Calculations on triclinic CuAg8F6 [#2] with HSE06 yield a size of the largest magnetic moment inside any copper atomic sphere of 0.81 μB.
Calculations on hexagonal CoGe [#194] with the learned potential PET-OMATPES, at its own relaxed structure and not DFT's yield a MLIP-relaxed volume of 13.24 A^3/atom, a ML-potential energy of formation for structures optimised with the same potential of 0.007 eV atom⁻¹ and a machine-learned force field energy above the hull of competing phases at MLFF-optimised geometries of 112 meV atom⁻¹.
With r2SCAN+rVV10 shifted to the HSE06 gap, we obtain for CsRb2Au3Sb2 [R-3m] a calculated E_onset − Eg of 0.19 eV, an optical absorption edge at 10 μm⁻¹ (direct transitions only) of 2.24 eV, a direct absorption coefficient at 589 nm of 5.4 per μm and an ideal solar cell efficiency η (thickness L = 0.5 μm, direct absorption) of 24.2 %.
With r2SCAN+rVV10, we obtain for cubic TiAg3TlTe4 [#215] a mean atomic volume of 33.0 A^3/atom.
Calculations on cubic FeMnRb2C6N6 [#225] (+1% axial strain along [111] at fixed cross-section) with PBEsol yield a nearest-neighbor distance averaged over all atoms of 1.564 Å, a distance from manganese to the closest atom in its first coordination shell of 1.915 Å and a largest Mn–ligand distance in the first coordination shell of 1.915 Å.
With r2SCAN+U, we obtain for triclinic V2Sc2O7 (100) [#2] (O-terminated, with O and Sc beneath) a mean tensile surface stress (τ11 + τ22)/2 of 1.7 N/m.
Calculations on orthorhombic AuPd14Ni [#38] with r2SCAN yield a magnitude of ms(Ni) with SOC of 1.27 μB, a magnitude of ms(Pd) with SOC of 0.35 μB and a total spin magnetic moment with spin-orbit coupling of 5.86 μB per formula unit.
Calculations on orthorhombic NbZrB2 [#38] with r2SCAN yield an rms electron velocity at the Fermi level of 5.40 10⁵ m/s.
With r2SCAN, we obtain for tetragonal Cu2RuHf3 [#123] a principal EFG component Vzz at the Ru site of -0.74 ×10²¹ V/m², a Ru quadrupolar asymmetry parameter ηQ of 0.00, a modulus of the ruthenium nuclear quadrupole coupling e²Qq/h of 8.26 MHz, a highest Ru NQR frequency of 2.48 MHz, a principal EFG component Vzz at the Cu site of 1.20 ×10²¹ V/m² and a Cu quadrupolar asymmetry parameter ηQ of 0.00.
With r2SCAN+U+rVV10, we obtain for tetragonal MnCs3Cl7 [#127] a valence band edge splitting ΔEv between spin channels of 0.01 eV and an onset of opposite-spin states above the bottom of the conduction band of 1.69 eV.
Calculations on Mg on V's site in Mg2V2O7 [P-1] (site 2i at 0.36 0.29 0.86) with r2SCAN with HSE06 band edges yield a N_unpaired (q = +1) of 0.00, a N_unpaired (q = 0) of 1, a N_unpaired (q = -1) of 0.00, a N_unpaired (q = -2) of 1 and a N_unpaired (q = -3) of 0.00.
Calculations on trigonal Zn6CuNi2 [#164] with r2SCAN yield a 450 nm reflectance of 56 %, a 550 nm reflectance of 40 %, a 633 nm reflectance of 47 % and a 650 nm reflectance of 52 %.
Calculations on triclinic ordered CuGa0.75Al0.25Se2 [#1] with GW (G0W0@r2SCAN) yield a renormalisation factor Z at the valence-band maximum of 0.71 and a CBM quasiparticle weight Z of 0.78.
With r2SCAN, we obtain for tetragonal TaIrZnO6 [#102] an antiferromagnetic transition temperature of 58 K, a magnetic ordering temperature in the mean-field approximation of 91 K, a Curie-Weiss temperature θCW of -118 K, a magnon energy bandwidth of 31 meV, a maximum magnon velocity v_max of 12 km s⁻¹ and a smallest spin wave velocity of 8.3 km s⁻¹.
With r2SCAN+rVV10, we obtain for trigonal MnHgSe2 [#156] an E_hull of 110 meV atom⁻¹, a cohesive energy of 2.88 eV atom⁻¹, a calculated density of 7.20 g cm⁻³ and a spin-orbit-corrected formation energy per atom of -0.465 eV atom⁻¹.
With r2SCAN+rVV10, we obtain for monoclinic SrTeSe2 [#6] an energy separation between the two highest valence bands of 0.45 eV.